DFT results

crystal; symmetry; system; method; calculated band-gap energy (incl. SOC) [eV]
CdGe₀.₁₂₅Si₀.₈₇₅P₂; I-42d, #122; random alloy; HSE06; 2.00
KRhHfS₃; P2₁/m, #11; -; r2SCAN; 0.00